Compound & Symmetry & Case & Method & Result \\
\hline
TaBO₄ (tantalum borate) & I4₁/amd, no. 141 & - & the study of doping limits (r2SCAN, against HSE06's band edges) & p-type doping limit above the valence-band top 0.93 eV; n-type doping limit below the conduction-band bottom -0.03 eV \\
C₁₀H₁₀O₂ & P1̄, no. 2 & - & r2SCAN+rVV10 & mean Bader basin volume (C) 10.0 Å³; mean Bader basin volume (H) 5.9 Å³; mean Bader basin volume (O) 17.3 Å³ \\
ZnCN2 & I-42d & - & DFT-r2SCAN & electron density of states mass 0.77 m_e; effective density of conduction states at 300 K 1.7e+19 per cm³; distance to the next conduction band 0.83 eV; hole mass 2.2 m_e; hole density of states mass 8.6 m_e; effective density of valence states at 300 K 6.3e+20 per cm³ \\
Cu2Ga2STe3 & C2 & +3.6% shear strain between [100] and [010] & DFT-HSE06 & calculated band gap 1.39 eV \\